| crystal | space group | case | method | remark | result |
|---|---|---|---|---|---|
| Ge1 Ir1 Zn1 | P4/nmm, #129 | - | r2SCAN meta-GGA | - | energy above the convex hull 57 meV/atom; cohesive energy of the solid 4.41 eV/atom; DOS at the Fermi level 0.30 per eV per atom; band value of the electronic specific heat coefficient 2.13 mJ/(mol K²); theoretical density 11.5 g/cm³; energy of formation including the spin-orbit interaction -0.236 eV/atom |
| As3 Bi1 Nb4 Sc4 | Amm2, #38 | - | PBEsol+DMFT | - | electronic heat capacity coefficient 19.54 mJ/(mol K²) |
| Ni9 Ti2 Zn1 | P4/mmm, #123 | - | r2SCAN meta-GGA | - | energy above the convex hull 0.0 meV/atom; cohesive energy of the solid 4.75 eV/atom; DOS at the Fermi level 0.50 per eV per atom; band value of the electronic specific heat coefficient 14.0 mJ/(mol K²); theoretical density 8.48 g/cm³ |
| CuAu5In2 | Pbam | - | r2SCAN meta-GGA | - | energy above the convex hull 46 meV/atom; cohesive energy of the solid 3.34 eV/atom; DOS at the Fermi level 0.28 per eV per atom; band value of the electronic specific heat coefficient 5.20 mJ/(mol K²); theoretical density 14.85 g/cm³; energy of formation including the spin-orbit interaction -0.113 eV/atom |
| Co1 Pt1 Rh1 Ta1 | Pmmm, #47 | +1% [001] uniaxial strain | PBEsol+DMFT | - | electronic heat capacity coefficient 13.032 mJ/(mol K²) |
| Sc3Ru2Pt | P4/mmm | - | PBEsol+DMFT | - | electronic heat capacity coefficient 5.358 mJ/(mol K²) |
| glassy (La2O3)0.58(Nb2O5)0.42 | - | - | r2SCAN+rVV10 | a learned potential made the glass | S_vib(300 K) 2.78 k_B per atom; phonon zero-point energy 60.8 meV/atom |
| Co2 Ga3 Hf3 Ni1 | P-62m, #189 | - | r2SCAN meta-GGA | - | energy above the convex hull 0.0 meV/atom; cohesive energy of the solid 5.22 eV/atom; DOS at the Fermi level 0.52 per eV per atom; band value of the electronic specific heat coefficient 10.89 mJ/(mol K²); theoretical density 11.29 g/cm³; energy of formation including the spin-orbit interaction -0.588 eV/atom |